According to PBE, Pt2Sn3 in P63/mmc has a cell volume V (Z = 2) of 223.4 Å³.